DFT results

AuAsO2 in P21/m
functional: optB88-vdW
volume of the unit cell (Z = 2): 119.8 Å³
volume per atom: 14.97 Å³

rock-salt LaS
functional: optB88-vdW
unit cell volume: 205.1 Å³
number of atoms in the cell: 8
volume per atom: 25.64 Å³

alpha-SnO in P4/nmm
functional: DFT-LDA
unit cell volume: 67.85 Å³
number of formula units Z: 2

TlRbHgTe in F-43m
functional: DFT (PBEsol)
unit-cell volume: 539.3 Å³
number of atoms in the cell: 16

KCuVS3 in Cmcm
functional: r2SCAN meta-GGA
volume of the unit cell (Z = 4): 475.7 Å³
volume per atom: 19.82 Å³

ordered Cu2Mo1.5W0.5O7 in P1
functional: PET-MAD-S 1.6 (machine-learned potential)
cell volume (22 atoms): 270.8 Å³
volume per atom: 12.31 Å³

Ag2Al2TeS3 in C2
functional: MACE-MPA-0 (machine-learned potential)
volume of the conventional unit cell: 384.0 Å³
number of formula units Z: 2
volume per atom: 24.00 Å³

double perovskite Ba2MgMoO6
functional: r2SCAN meta-GGA
volume of the unit cell: 530.4 Å³
number of formula units Z: 4

BiScO3 in Pnma
functional: r2SCAN meta-GGA
cell volume (20 atoms): 261.6 Å³

MoP in I41md
functional: HSE06 hybrid DFT
volume of the conventional unit cell: 113.0 Å³
number of formula units Z: 4
volume per atom: 14.13 Å³

Fe2Co2Ni5 in C2/m
functional: r2SCAN meta-GGA
conventional cell volume: 196.0 Å³
number of formula units Z: 2

PbF2 in Fm-3m
functional: DFT-LDA
cell volume: 196.3 Å³
number of atoms in the cell: 12
volume per atom: 16.36 Å³

Na2CdGeS4 in Pmn21
functional: r²SCAN+rVV10
volume of the conventional unit cell (Z = 2): 395.8 Å³

MgLaRh4 in F-43m
functional: r²SCAN+rVV10
unit cell volume (Z = 4): 418.2 Å³

h-MgO in P63/mmc
functional: DFT-LDA
cell volume V (Z = 2): 42.81 Å³
volume per atom: 10.70 Å³

Li2ZrWO6 in R3
functional: r2SCAN meta-GGA
conventional cell volume (hexagonal axes, Z = 3): 321.6 Å³
volume per atom: 10.72 Å³

ThPd2B2C in I4/mmm
functional: r2SCAN meta-GGA
cell volume (Z = 2): 158.3 Å³

chalcopyrite MgSiAs2 in I-42d
functional: DFT (PBEsol)
unit cell volume: 372.8 Å³
number of formula units Z: 4
volume per atom: 23.30 Å³

Li29Zn2O(CN2)15(NH2) in P1
functional: r2SCAN meta-GGA
volume of the conventional unit cell: 944.0 Å³
number of formula units Z: 1
volume per atom: 11.80 Å³

NbPt5 in P2/m
functional: optPBE-vdW
cell volume V: 96.51 Å³
number of atoms in the cell: 6

NbFeAs in F-43m
functional: r2SCAN meta-GGA
unit cell volume (12 atoms): 181.7 Å³

Cu2MnSiTe4 in I-42m
functional: r2SCAN meta-GGA
unit cell volume (Z = 2): 436.0 Å³

Sc5Ga3O12 in Ia-3d
functional: r2SCAN meta-GGA
unit-cell volume: 1795 Å³
number of atoms in the cell: 160

ordered Al0.5Ga1.5Se2Te in Cm
functional: DFT (PBEsol)
unit cell volume (20 atoms): 537.9 Å³

La2Cu2O2TeSe in P4mm
functional: r2SCAN meta-GGA
conventional cell volume (Z = 1): 154.4 Å³

Fr3SeF7 in P4/mbm
functional: r2SCAN meta-GGA
cell volume V (Z = 2): 486.2 Å³

LiRuP in P-62m
functional: DFT (PBEsol)
volume of the unit cell (Z = 3): 111.2 Å³

NbVAu10 in C2/m
functional: DFT (PBEsol)
remark: not the ground state
unit cell volume (Z = 2): 405.6 Å³
volume per atom: 16.90 Å³

ZrTi2SSe5 in P3m1
functional: HSE06+D3(BJ)
unit-cell volume: 188.9 Å³
number of formula units Z: 1
volume per atom: 20.99 Å³

TiSi3C4 in P3m1
functional: DFT-LDA
unit cell volume: 86.92 Å³
number of formula units Z: 1

cubic ZnIn2S4
functional: DFT (PBE)
unit cell volume: 1240 Å³
number of atoms in the cell: 56
volume per atom: 22.14 Å³

hcp Ru
functional: DFT (PBE)
unit cell volume: 27.59 Å³
number of atoms in the cell: 2